Cd2SeTe in R3m | Stillinger-Weber (force field) | volume of the conventional unit cell (hexagonal axes, 12 atoms) 368.8 Å³
orthorhombic Ca$_{2}$SnS$_{4}$ in Pbam | HSE06 | volume of the conventional unit cell (Z = 2) 319.2 Å³
monoclinic Ba$_{2}$SnO$_{2}$S$_{2}$ in P2$_{1}$/m | r2SCAN | volume of the conventional unit cell (14 atoms) 331.5 Å³
orthorhombic Pd$_{5}$Pt in Cmmm | PBEsol | volume of the conventional unit cell (12 atoms) 175.2 Å³
MgZr(BO3)2 in R-3 | r2SCAN+rVV10 | volume of the conventional unit cell (hexagonal axes) 293.4 Å³ | number of formula units Z 3
cubic TlIn$_{3}$P$_{4}$ in P$\bar{4}$3m | r2SCAN | volume of the conventional unit cell 209.5 Å³ | number of formula units Z 1 | volume per atom 26.19 Å³
trigonal AlB$_{2}$P$_{3}$ in P3m1 | LDA | volume of the conventional unit cell 83.93 Å³ | number of formula units Z 1
K4Mg2OsNbO6F6 in I4/mmm | r2SCAN+rVV10 | volume of the conventional unit cell 498.8 Å³ | number of atoms in the cell 40 | volume per atom 12.47 Å³
tetragonal YScAs$_{2}$O$_{8}$ in I$\bar{4}$m2 | HISS | volume of the conventional unit cell 291.9 Å³ | number of atoms in the cell 24
tetragonal Nb$_{3}$Si$_{2}$ in P4/mbm | r2SCAN | volume of the conventional unit cell (Z = 2) 158.7 Å³
orthorhombic Y$_{2}$Zr$_{2}$O$_{7}$ in Ama2 | HSE06 | volume of the conventional unit cell 568.0 Å³ | number of atoms in the cell 44
trigonal V$_{3}$Mo$_{2}$F$_{12}$ in P$\bar{3}$1m | r2SCAN+U | volume of the conventional unit cell 250.9 Å³ | number of formula units Z 1
rocksalt HfN in Fm$\bar{3}$m | r2SCAN | volume of the conventional unit cell (Z = 4) 92.64 Å³ | volume per atom 11.58 Å³
orthorhombic Ti$_{2}$VPt in Ama2 | r2SCAN+rVV10 | volume of the conventional unit cell (16 atoms) 238.7 Å³
NaBaTiBiO₆ in F-43m | r2SCAN | volume of the conventional unit cell (40 atoms) 532.7 Å³ | volume per atom 13.32 Å³
rhombohedral LaAlH$_{6}$ in R$\bar{3}$m | r2SCAN | volume of the conventional unit cell (hexagonal axes) 232.1 Å³ | number of formula units Z 3
tetragonal Mn$_{2}$FeB$_{2}$ in P4/mbm | r2SCAN | volume of the conventional unit cell 89.30 Å³ | number of atoms in the cell 10
ScGaO3 in Cm | MACE-MPA-0 (machine-learned potential) | volume of the conventional unit cell 242.7 Å³ | number of formula units Z 4
Ruddlesden–Popper Ba$_{3}$Zr$_{2}$O$_{7}$ | r2SCAN | volume of the conventional unit cell 386.2 Å³ | number of atoms in the cell 24
monoclinic CaPI in P2$_{1}$/m | rev-vdW-DF2 | volume of the conventional unit cell 164.0 Å³ | number of formula units Z 2 | volume per atom 27.34 Å³
tetragonal YAlO$_{3}$ in I4/mcm | AM05 | volume of the conventional unit cell (Z = 4) 201.3 Å³ | volume per atom 10.07 Å³
triclinic AgPbF$_{6}$ in P$\bar{1}$ | r2SCAN | volume of the conventional unit cell 122.5 Å³ | number of atoms in the cell 8
monoclinic ordered In$_{0.5}$Al$_{0.5}$Se in Cm | r2SCAN+rVV10 | volume of the conventional unit cell (16 atoms) 424.0 Å³
tetragonal Cr$_{5}$B$_{3}$ in I4/mcm | r2SCAN | volume of the conventional unit cell 288.6 Å³ | number of formula units Z 4